When Br6 Cl1 Cs2 U1 (#148) is calculated with r2SCAN+U, the U-projected spin moment magnitude from a calculation with spin-orbit coupling is 1.19 μB and the total spin moment M_spin with spin–orbit coupling (SOC) is 0.94 μB per formula unit.
We ran r²SCAN on Ba1 Cu2 Ge1 Sn1 (#107) ((001) in-plane biaxial strain of +2.4%) and found that its density of states within about 0.2 eV of the Fermi energy is 0.410 states/eV per atom, its strain energy per atom is 8.759 meV/atom and its average of the two in-plane principal stresses (tension taken as positive) is 2.559 GPa.
When Ni1 P1 S1(100) surface (#29) (film thickness 10.9 Å) is calculated with HSE, the computed bandgap is 0.00 eV.
When CuBr-IV (P4/nmm) is calculated with r2SCAN+rVV10, the dE_g/dP is -21.5 meV/GPa, the computed V(dE_g/dV) is 0.49 eV, the computed V(∂E_g^dir/∂V) is 0.49 eV and the bulk modulus of elasticity is 22.8 GPa. As measured, CuBr (F-43m) has a bulk modulus of 38.7 GPa.
When RbLiPuCl6 (P-31c) is calculated with r2SCAN+rVV10, the calculated density is 3.30 g/cm³.
We ran r2SCAN+rVV10 on Sb2 Y1 Zr1 (#166) and found that its centroid of the occupied Sb 5p PDOS (E_F = 0) is -3.19 eV.
When Au1 Li1 O6 Sr3 (#167) is calculated with r²SCAN, the nearest-neighbour bond length d(Au–O) is 2.01 angstrom, the nearest-neighbour bond length d(Li–O) is 2.27 angstrom and the nearest-neighbour bond length d(Sr–O) is 2.47 angstrom.
We ran r2SCAN+U on Hf1 Mn1 O6 V2 (#1) and found that its O 2p orbital occupancy per atom is 5.0 and its occupied O 2p band centre relative to the VBM is -4.43 eV.